Computed values

According to r2SCAN meta-GGA, AlGa2Zn6 (space group C2/m) has a 450 nm reflectance of 81 %, a 550 nm reflectance of 80 %, a 633 nm reflectance of 78 % and a 650 nm reflectance of 77 %.

According to r2SCAN meta-GGA, CoMnSi2 (space group P4/mmm) has a 450 nm reflectance of 39 %, a 550 nm reflectance of 45 %, a 633 nm reflectance of 51 % and a 650 nm reflectance of 51 %.

At the r2SCAN meta-GGA level, LaSnZn (space group P6_3/mmc) shows a 450 nm reflectance of 48 %, a 550 nm reflectance of 51 %, a 633 nm reflectance of 54 % and a 650 nm reflectance of 54 %.

At the r2SCAN meta-GGA level, AlMg2Ni2 (space group C2/c) shows a 450 nm reflectance of 55 %, a 550 nm reflectance of 58 %, a 633 nm reflectance of 61 % and a 650 nm reflectance of 62 %.